{"formula": "titanium dioxide (TiO2)", "sg": "C2/c", "xc": "SCAN", "net moment [μB/formula unit]": 0.00}
{"formula": "RbSbClF3", "sg": "I-42m", "xc": "DFT (r2SCAN)", "net moment [μB/formula unit]": 0.00}
{"formula": "OsIrGeP3", "sg": "Pm", "xc": "hybrid DFT (HSE06)", "net moment [μB/formula unit]": 0.00}
{"formula": "KErS2", "sg": "P6_3/mmc", "xc": "hybrid DFT (HSE06)", "remark": "another spin order may be lower", "net moment [μB/formula unit]": 3.0}
{"formula": "CaTiGe2O6", "sg": "P2_1/c", "xc": "DFT (r2SCAN)", "net moment [μB/formula unit]": 0.00}
{"formula": "Fe3Si4As3", "sg": "R-3m", "xc": "DFT (r2SCAN)", "net moment [μB/formula unit]": 0.00}
{"formula": "TlUWO6", "sg": "Imma", "xc": "r2SCAN+U", "net moment [μB/formula unit]": 0.00}
{"formula": "FeIr4Al3", "sg": "I4_1/amd", "xc": "DFT (r2SCAN)", "net moment [μB/formula unit]": 4.61}
{"formula": "GdCuF6", "sg": "R-3m", "xc": "DFT (PBEsol)", "remark": "another spin order may be lower", "net moment [μB/formula unit]": 9.00}
{"formula": "Ba2Sr2Au3", "sg": "I2_13", "xc": "DFT (r2SCAN)", "net moment [μB/formula unit]": 0.00}
{"formula": "MgInNpCl6", "sg": "P-31c", "xc": "r2SCAN+U", "net moment [μB/formula unit]": 4.00}
{"formula": "sodium fluoride (NaF)", "sg": "Cmme", "xc": "r2SCAN+rVV10", "net moment [μB/formula unit]": 0.00}